First-principles data

## InB2P2Sb (P3m1)
HISS results
lowest Γ-point phonon frequency excluding acoustic modes (imaginary reported as negative): 70.80 cm-1

## trigonal Nb8C (No. 164)
r²SCAN results
volume: 17.0 Å3/atom

## CTAS (CTAS)
r²SCAN results
single-axis rms displacement u_rms (Ca, 298 K): 0.098 Å
single-axis rms displacement u_rms (Al, 298 K): 0.074 Å
single-axis rms displacement u_rms (Ta, 298 K): 0.066 Å
single-axis rms displacement u_rms (Si, 298 K): 0.072 Å
single-axis rms displacement u_rms (O, 298 K): 0.093 Å

## monoclinic Cr2TiSe6 (No. 12)
r²SCAN+rVV10 results
Cr 3d electron count per atom (filled states): 4.8
mean energy of the filled chromium 3d states measured from the Fermi level: -1.95 eV
Ti 3d electron count per atom (filled states): 2.7
mean energy of the filled titanium 3d states measured from the Fermi level: -2.56 eV
Se 4p electron count per atom (filled states): 4.4
mean energy of the filled selenium 4p states measured from the Fermi level: -2.57 eV

## ZnSnP2 (P-4m2), at 600 K
r²SCAN results
ω at 50% κ_ph accumulation (100 nm grains): 75 cm-1
ω at 90% κ_ph accumulation (100 nm grains): 116 cm-1

## monoclinic Ta2Co7 (No. 12)
LDA results
remark: doubtful: it includes the strain energy of another functional's geometry
enthalpy of formation: -0.19 eV atom⁻¹

## tetragonal DyIrSi3 (No. 107)
SevenNet-0 (machine-learned potential) results
enthalpy of formation: -0.79 eV atom⁻¹

## trigonal HoErGeBr2 (No. 156)
HSE results
remark: 4f levels left out
theoretical E_g^dir: 0.92 eV

## cubic Fe4BiAs12 (No. 204)
r²SCAN results
unsigned on-site spin magnetic moment (Fe, w/ SOC): 1.33 Bohr magnetons

## orthorhombic Cr2NiB2 (No. 71), neutral chromium vacancy (V_{Cr}), Cr-rich
r²SCAN results
formation energy before geometry optimization: 3.31 eV
total magnetic moment change ΔM: 2.1 Bohr magnetons

## tetragonal NbAuIn2 (No. 123)
r²SCAN results
L*: 74
CIE 1976 a* coordinate: -2
b*: 0.00
C*_ab: 2

## monoclinic C11H10O5 (No. 4)
r²SCAN+rVV10 results
average Bader charge of C: 0.38 e
average Bader charge of H: 0.19 e
average Bader charge of O: -1.22 e